First-principles data

Compound, Symmetry, Method, Magnetic moment per formula unit [μB]
In2IrLi, Fm-3m, GGA-PBEsol, 0.00